filled β-manganese Mo$_{3}$Co$_{2}$N, dilute Fe solute by r2SCAN (remark: it replaces Co; with a chemical potential of 0.0 eV for the replaced atom) → solution energy referenced to the solute's elemental chemical potential -0.09 eV
MgCoP$_{2}$O$_{7}$ (magnesium cobalt diphosphate) [C2] by r²SCAN+U → formation energy from the elements -2.5 eV atom⁻¹
Y$_{3}$Fe$_{2}$Cd [P4/mmm] by PBEsol → lowest ω$_{opt}$(Γ) (< 0 if imaginary) 55.94 cm⁻¹
NaIn$_{2}$PaBr$_{8}$ [P2/m] by r²SCAN+rVV10 → distance to the convex hull 83 meV atom⁻¹, E$_{coh}$ 3.38 eV atom⁻¹, D$_{calc}$ 4.31 g cm⁻³, SOC-corrected formation energy -1.287 eV atom⁻¹
Rb$_{2}$Pu$_{2}$SnSe$_{6}$ [C2/m] by r²SCAN+rVV10 → magnetic polarization J 0.32 T, spin polarization at E$_{F}$ 99 %
ordered Cd$_{0.2}$Zn$_{0.8}$Se [I-4m2], F$_{\mathrm{Se}}$ center, growth environment most conducive to this defect, lattice site 2c (0, 0.5, 0.25) by r²SCAN with HSE06 band edges → formation energy ΔE$_{f}$ with the Fermi level at the center of the bandgap 1.00 eV
orthorhombic FeAs$_{2}$(010) covered by cubic Na$_{2}$S(111) by r²SCAN+rVV10 with HSE06 band edges → E$_{v}$(Na$_{2}$S) - E$_{v}$(FeAs$_{2}$) 0.180 eV, E$_{c}$(Na$_{2}$S) - E$_{c}$(FeAs$_{2}$) 2.44 eV
Hg3TeSe2 [Cc] by r²SCAN+rVV10 → Hg 5d PDOS per atom integrated over occupied states 10, band center ε_5d − E$_{F}$ of occupied Hg states -6.85 eV, Te 5s PDOS per atom integrated over occupied states 1.9, band center ε_5s − E$_{F}$ of occupied Te states -11.25 eV, Te 5p PDOS per atom integrated over occupied states 4.8, band center ε_5p − E$_{F}$ of occupied Te states -2.35 eV
RuPdNi$_{2}$B$_{2}$ [Fmm2], -2.4% biaxial strain in (010), no Poisson relaxation by PBEsol → strain-induced change in total energy 23.70 meV atom⁻¹, mean in-plane normal stress in the tension-positive convention -16.88 GPa
MnFe$_{5}$Al$_{6}$ [Cmmm] by r2SCAN → shear modulus 68.4 GPa, elastic modulus 175 GPa, Poisson's ratio (μ) 0.28, D$_{calc}$ 5.30 g cm⁻³, modulus of hydrostatic compression 133 GPa, universal anisotropic index 4.0
Li$_{2}$BaTiSe$_{4}$ [I-42m] by r²SCAN+rVV10 → formation energy from the elements -1.6 eV atom⁻¹
MgCd7Te8 [Fmm2], As substituting for Te (site 1 of 4), 1 in 24 by MACE-MPA-0 (machine-learned potential) → ΔE$_{sub}$ 0.8 eV